First-principles data

Calculations on Rb2GeTeSe2 (space group C2/m) with r2SCAN+rVV10 yield a distance to the convex hull of 5 meV/atom, a crystal binding energy relative to isolated atoms of 3.21 eV/atom, a crystallographic density D_x of 4.11 g/cm3 and a SOC-corrected formation energy of -0.935 eV/atom.

Calculations on NaCuO2 (space group Amm2) with r2SCAN+U yield a crystallographic density D_x of 4.25 g/cm3 and an energy relative to competing phases of 23 meV/atom.

Calculations on MgMnSc4S8 (space group R3m, no. 160) with r²SCAN yield an absolute value of the nuclear quadrupole coupling constant of manganese of 0.535 MHz and a position of the highest-frequency peak in the manganese NQR spectrum of 0.161 MHz.

With r²SCAN, we obtain for ScAlSi2 (space group I-4m2) an elastic shear modulus of 56.0 GPa, an elastic modulus (E) of 142 GPa, a Poisson's ratio of 0.27, a crystallographic density D_x of 3.38 g/cm3, a bulk modulus of 99.8 GPa and a universal anisotropic index of 0.93.

Calculations on electron transport in Zn(IO3)2 (zinc iodate) (space group P2_1, no. 4) with r2SCAN + SOC yield a thermoelectric power at 600 K and a carrier density of 1e+18 cm⁻³ of -731 uV/K, a thermoelectric power at 600 K and a carrier density of 1e+19 cm⁻³ of -533 uV/K, a thermoelectric power at 600 K and a carrier density of 1e+20 cm⁻³ of -335 uV/K and a thermoelectric power at 600 K and a carrier density of 1e+21 cm⁻³ of -138 uV/K.

With r2SCAN+rVV10, we obtain for MgSn18S41 (space group P1, no. 1) a K_0 of 20 GPa.

With r²SCAN, we obtain for Fe3CoGa (space group Cm, no. 8) a K_0 of 164 GPa.

Calculations on Na2TlFeF6 (space group R3) with r2SCAN+U yield a m_h (∥ ab) of 7.3 m_e and a c-axis hole effective mass of 7.0 m_e.

Calculations on ordered Cd0.5Hg0.5Se0.25Te0.75 (space group Cm, no. 8) with TM (remark: doubtful: it includes the strain energy of another functional's geometry) yield an E − E(Amm2 ordering) of -0.520 meV/atom.

Calculations on Ti2Nb10InSn3 (space group Pmmm) with r²SCAN yield a mean Ti Bader volume of 13.3 Å³, a mean Nb Bader volume of 17.9 Å³, a mean In Bader volume of 22.6 Å³ and a mean Sn Bader volume of 22.9 Å³.

Calculations on HfOsWSe6 (space group P1, no. 1) with HSE06+D3 yield a cell volume per atom of 19.9 Å³/atom.

Calculations on Ti3WCu2 (space group P4/mmm) with PET-MAD-S 1.6 (machine-learned potential) yield a K_0 of 135 GPa.

With HSE06, we obtain for YZnB5O10 (space group P21/c) a computed VBM–CBM gap of 7.27 eV.

Calculations on WPt2 (space group Cmcm) with r²SCAN (remark: metallic, and in good metals electrons carry most of the heat) yield a carrier thermal conductivity at 300 K according to the Wiedemann–Franz law of 32 W/(m·K), a ratio of bulk to shear moduli (K/G) of 3.08, a v_l of 4.64 km s⁻¹, a transverse speed of sound of 2.21 km s⁻¹, a mean sound speed of 2.49 km s⁻¹, a Debye characteristic temperature of 299 K and a minimum lattice thermal conductivity of 0.82 W/(m·K).

Calculations on a nanosheet of ordered SnSe0.5Te0.5 with HSE06 yield an ionization potential (IP) of 4.25 eV.

Calculations on Cr3MoSe8 (space group Pm, no. 6) (at 600 K) with r2SCAN+rVV10 (remark: metallic, and in good metals electrons carry most of the heat; the lattice part leaves out scattering by electrons, so may be too high) yield a lattice thermal conductivity κ_L in the a direction of 14 W/(m·K), a lattice thermal conductivity κ_l in the b direction of 16 W/(m·K) and a lattice part of the thermal conductivity along c of 0.97 W/(m·K).

Calculations on RhPt4 (space group I4/m) with r²SCAN yield a cell volume per atom of 15.1 Å³/atom.

Calculations on WFeBi2 (space group P-3m1, no. 164) with r2SCAN+rVV10 yield a cell volume per atom of 24.7 Å³/atom.

Calculations on hexagonal WS2(0001) with an orthorhombic AlGaN2(100) [wurtzite (11-20)] overlayer with r2SCAN+rVV10 with HSE06 band edges yield a hole barrier from AlGaN2 into WS2 of -1.37 eV and an electron barrier from WS2 into AlGaN2 of 1.52 eV.

Calculations on substitutional Al on the Zn site in ordered Cu2Cd0.5Zn0.5SnS4 (space group P-42m, no. 111) with r2SCAN with HSE06 band edges yield an E(+/0) - E_VBM of 1.12 eV and an E_CBM - E(+/0) of 0.01 eV.

With r2SCAN with HSE06 band edges, we obtain for a Zn monovacancy in cubic spinel zinc indate a number of unpaired electrons in the -1 charge state of 1 and a number of unpaired electrons in the -2 charge state of 0.00.

Calculations on cubic SiGe(110)/matlockite-type PbBrF(001) with r2SCAN+rVV10 yield a work of separation of 0.20 J/m2 and a shortest interatomic distance across the interface of 2.47 angstrom.

With r²SCAN, we obtain for KLiSi2O5 (space group P2_1, no. 4) an elastic stiffness constant C11 of 93.2 GPa, an elastic stiffness constant C12 of 30.4 GPa, an elastic stiffness constant C13 of 13.0 GPa, an elastic stiffness constant C22 of 121 GPa, an elastic stiffness constant C23 of 19.7 GPa and an elastic stiffness constant C33 of 81.3 GPa.

Calculations on H in an interstitial position in InAsSe3 (space group C2/m, no. 12) with r2SCAN+rVV10 with HSE06 band edges yield an E(+/-) - E_VBM of 0.60 eV and an E_CBM - E(+/-) of 0.28 eV.